Simulation summary

DFT-r2SCAN run on perovskite TmLaO3 finished: frequency of the strongest Raman-active phonon = 370 cm^-1, integrated intensity of the strongest Raman line as a percentage of the total = 14, Raman efficiency dS/dΩ of the most intense line = 60 ×10⁻⁹ per cm per sr, differential Raman cross section per unit volume summed over all lines = 420 ×10⁻⁹ per cm per sr, mean ε_∞ = 4.26